DFT results

## C<sub>18</sub>H<sub>16</sub>ClN<sub>3</sub>O<sub>2</sub> [P-1, no. 2]
HSE results
computed bandgap: 3.87 eV

## IrSn<sub>3</sub>S [C2/c, no. 15]
r²SCAN results
S 3p electron count per atom (filled states): 4.6
S 3p-band center vs. VBM (occupied states): -3.74 eV

## KTl<sub>3</sub>Br<sub>4</sub> [Pm-3m, no. 221]
GGA-PBEsol results
mean electronic dielectric constant ε<sub>∞</sub>: 4.606
orientationally averaged refractive index in the long-wavelength limit: 2.146
refractive index difference n<sub>e</sub> − n<sub>o</sub>: 0.000

## double perovskite Nd<sub>2</sub>CoMnO<sub>6</sub>, at 600 K
r2SCAN+U results
frequency below which phonons contribute 50% of κ<sub>L</sub> in 100 nm grains: 68 1/cm
frequency below which phonons contribute 90% of κ<sub>L</sub> in 100 nm grains: 255 1/cm